{"compound": "Zn₃BeTe₄", "space_group": "P-43m", "method": "r2SCAN+rVV10 shifted to the HSE06 gap", "onset of direct absorption at 10 per μm [eV]": 3.58, "direct absorption at 589 nm [per μm]": 0.00, "efficiency of an ideal solar cell 0.5 μm thick by direct absorption [%]": 6.0}
{"compound": "TiOsTe", "space_group": "F-43m", "method": "PET-OMAD-S (machine-learned potential)", "bulk modulus [GPa]": 185}
{"compound": "MgAl₂Si₂", "space_group": "P-3m1", "method": "HSE06+SOC", "undoped conductivity over relaxation time (a, 300 K) [×10¹⁸ per Ω m s]": 44, "undoped conductivity over relaxation time (a, 600 K) [×10¹⁸ per Ω m s]": 52, "undoped conductivity over relaxation time (a, 900 K) [×10¹⁸ per Ω m s]": 63, "undoped conductivity over relaxation time (c, 300 K) [×10¹⁸ per Ω m s]": 68, "undoped conductivity over relaxation time (c, 600 K) [×10¹⁸ per Ω m s]": 71, "undoped conductivity over relaxation time (c, 900 K) [×10¹⁸ per Ω m s]": 76}
{"compound": "AlSiCN", "space_group": "P3m1", "system": "-1.5% biaxial strain in the (11-20) plane", "method": "DFT-PBEsol", "lowest optical phonon at the zone centre (negative if imaginary) [cm⁻¹]": 240.5, "mean lattice thermal conductivity at 300 K [W/(m K)]": 320.0, "lattice thermal conductivity across the c axis at 300 K [W/(m K)]": 359.6, "lattice thermal conductivity along the c axis at 300 K [W/(m K)]": 241.0, "mean lattice thermal conductivity at 300 K with a single isotope of each element [W/(m K)]": 331.1}
{"compound": "BaAg₃In₂", "space_group": "P6/mmm", "method": "DFT-r2SCAN", "electrons per atom (filled shells, Ba 5p)": 6.0, "band centre from the Fermi level (filled shells, Ba 5p) [eV]": -14.16, "electrons per atom (filled shells, Ag 4d)": 9.8, "band centre from the Fermi level (filled shells, Ag 4d) [eV]": -5.02, "electrons per atom (filled shells, In 5s)": 1.5, "band centre from the Fermi level (filled shells, In 5s) [eV]": -5.65}
{"compound": "lithium nickelate", "space_group": "C2/m", "method": "r2SCAN+U", "electrons per atom (filled shells, Ni 3d)": 8.1, "band centre from the valence band top (filled shells, Ni 3d) [eV]": -3.77, "electrons per atom (filled shells, O 2p)": 5.1, "band centre from the valence band top (filled shells, O 2p) [eV]": -3.51}
{"compound": "SrNiGa₄", "space_group": "Cmcm", "method": "DFT-r2SCAN", "remark": "metallic, and in good metals electrons carry most of the heat", "bulk over shear modulus": 1.50, "longitudinal sound speed [km/s]": 4.45, "transverse sound speed [km/s]": 2.64, "mean sound speed [km/s]": 2.92, "Debye temperature [K]": 330, "minimum lattice thermal conductivity [W/(m K)]": 0.78}
{"compound": "β-Ga2O3", "space_group": "C2/m", "system": "Zn on Ga's site next to Zn on Ga's site", "method": "DFT-HSE06", "remark": "the host may rearrange around Zn_Ga–Zn_Ga(+1)", "transition level above valence band (+1/0) [eV]": 1.00, "transition level below conduction band (+1/0) [eV]": 3.19}